We ran PET-MAD-S 1.6 (machine-learned potential) on trigonal CdPbSeTe (P3m1, No. 156) and found that its conventional cell volume is 150.7 Å³, its number of atoms in the cell is 4 and its volume per atom is 37.68 Å³.